Simulation summary

Calculations on a NdPt₂ (111)/ZnSb₂O₆ (101) stack with r²SCAN+rVV10 yield a smallest cross-interface atomic separation of 2.15 Å and an interfacial dipole shift of -2.35 eV.

Calculations on Nd2NI3 (space group P-1) with vdW-DF-cx (remark: 4f moments left out) yield a magnetization M of 0.0 μ_B/atom.

Calculations on MgNb4VO12 (space group P1) with r²SCAN+U yield a ΔE_hull of 65 meV/atom and a crystal density of 4.87 g/cm^3.

With r²SCANh, we obtain for orthorhombic Ag₂GeSeS₂ (space group Cmc2₁) a formation energy from the elements of -0.3 eV/atom.

With r²SCAN+rVV10, we obtain for a single Cd ↔ Mg site swap in cubic MgCd₃Se₄ (space group P-43m) (charge: 0) an energy cost of swapping two nearby atoms of -0.01 eV.

With HSE06 with spin-orbit coupling, on the junction's k-mesh, we obtain for monoclinic BiSb₃S₆ (space group P2₁/m) (plane: (0 0 1), donors: 5, acceptors: 5, bias: 0.3, permittivity: 12) a computed bandgap of the junction crystal including SOC of 1.24 eV.

With DFT (r2SCAN), we obtain for a neutral O vacancy in LiH2C5O4 (space group P-1) (site 2i at 0.3 0.58 0.34, O-rich) an unrelaxed E_form of 5.85 eV and a change in total magnetic moment of 0.0 μ_B.

Calculations on orthorhombic BaZnIn₂Ge (space group Imm2) with DFT (r2SCAN) yield a real part of the dielectric constant at a wavelength of 633 nm of 3.5 and an imaginary part of the dielectric function at 633 nm of 25.